With r2SCAN+U, we obtain for Mn$_9$O$_8$F$_2$ [C2] a unit cell volume of 493.2 Å³, a number of formula units Z of 2 and a volume per atom of 12.98 Å³.
With PBEsol, we obtain for orthorhombic BeSiN2 [Pna21] a unit cell volume of 133.4 Å³ and a number of atoms in the cell of 16.
Calculations on Zr2InAl [P4/mmm] with HISS yield a unit cell volume of 81.83 Å³, a number of formula units Z of 1 and a volume per atom of 20.46 Å³.
Calculations on HfSe$_4$ [P4/mcc] with PET-OMAD-S (machine-learned potential) yield a unit cell volume of 236.4 Å³, a number of atoms in the cell of 10 and a volume per atom of 23.64 Å³.
Calculations on tetragonal strontium hafnate with LDA yield a unit cell volume of 262.9 Å³, a number of atoms in the cell of 20 and a volume per atom of 13.14 Å³.
With PBE, we obtain for ilmenite-type sodium niobium oxide a unit cell volume (hexagonal axes) of 398.6 Å³, a number of atoms in the cell of 30 and a volume per atom of 13.29 Å³.
With r²SCAN, we obtain for Y$_8$CuSc$_7$O$_{16}$(O$_2$)$_8$ [Cm] a unit cell volume (96 atoms) of 1133 Å³.
Calculations on Sc$_2$TiN$_2$ [Immm] with r²SCAN yield a unit cell volume (Z = 2) of 129.6 Å³.
Calculations on cubic cesium lead triiodide with r2SCAN+rVV10 yield a unit cell volume of 246.4 Å³ and a number of formula units Z of 1.
Calculations on SrCuAsF [P4/nmm] with MS-PBEl yield a unit cell volume of 148.7 Å³, a number of formula units Z of 2 and a volume per atom of 18.59 Å³.
Calculations on Ca$_2$SiTe$_4$ [I-42m] with LDA yield a unit cell volume of 510.0 Å³ and a number of atoms in the cell of 14.
With PBEsol, we obtain for CaBiO$_2$I [I4mm] a unit cell volume of 208.2 Å³, a number of formula units Z of 2 and a volume per atom of 20.82 Å³.
Calculations on ordered GeS$_{0.5}$Te$_{0.5}$ [Pmc2$_1$] with PBEsol yield a unit cell volume of 185.9 Å³ and a number of atoms in the cell of 8.
Calculations on ScGa2YN4 [Pmm2] with r²SCAN yield a unit cell volume (Z = 1) of 110.2 Å³.
With LDA, we obtain for ordered Mg$_{0.5}$Hg$_{0.5}$PbP$_2$ [I-4] a unit cell volume (16 atoms) of 415.7 Å³ and a volume per atom of 25.98 Å³.
With GFN1-xTB (tight binding), we obtain for In$_6$NP$_5$ [Pmm2] a unit cell volume of 299.1 Å³ and a number of atoms in the cell of 12.
With r2SCAN+rVV10, we obtain for Cu$_2$TaO$_4$ [Pnma] a unit cell volume (Z = 4) of 306.3 Å³.
Calculations on InGa$_2$Al$_2$PAs$_4$ [Cm] with GFN1-xTB (tight binding) yield a unit cell volume of 459.9 Å³ and a number of formula units Z of 2.
With PET-MAD-S 1.6 (machine-learned potential), we obtain for YIn$_2$AlN$_4$ [Cm] a unit cell volume (Z = 2) of 191.5 Å³.
Calculations on ordered Sc$_{0.5}$In$_{0.25}$Ga$_{0.25}$N [Ima2] with HSE06 yield a unit cell volume (32 atoms) of 445.1 Å³.
With MACE-MPA-0 (machine-learned potential), we obtain for Zr$_2$FeRh [Cmmm] a unit cell volume of 272.4 Å³ and a number of formula units Z of 4.
With r²SCAN, we obtain for FeCo$_2$B [Pnma] a unit cell volume of 152.2 Å³, a number of atoms in the cell of 16 and a volume per atom of 9.510 Å³.
Calculations on Sr$_2$TiSnO$_6$ [Fm-3m] with LDA yield a unit cell volume of 488.2 Å³ and a number of formula units Z of 4.
With r2SCAN+rVV10, we obtain for Pt2B [P63/mmc] a unit cell volume (6 atoms) of 75.90 Å³.